Simulation summary

We ran r²SCAN on Li2Nd2Si3 [Cmcm] and found that its rigidity modulus is 54.6 GPa, its elastic modulus is 130 GPa, its Poisson ratio (ν) is 0.19, its crystal density is 4.60 g/cc, its bulk modulus under hydrostatic loading is 70.3 GPa and its elastic anisotropy index Aᵁ is 0.22.
When SmBi2O4Br [No. 123] is calculated with r²SCAN, the frequency of the highest phonon mode is 565 cm^-1, the average phonon frequency ⟨ω⟩ is 247 cm^-1, the Debye temperature ΘD based on the mean phonon frequency ⟨ω⟩ is 475 K, the largest phonon band gap is 13 cm^-1, the zero-point energy correction is 46.0 meV atom⁻¹ and the gravimetric heat capacity at constant volume (298 K) is 0.241 J/g·K.
We ran r²SCAN+rVV10 on a (100) slab of AgInGeSe4 [No. 82] and found that its surface energy γ is 0.71 J/m².
When BaHfSiO5 [No. 15] is calculated with LDA, the volume per atom is 13.7 Å³ per atom.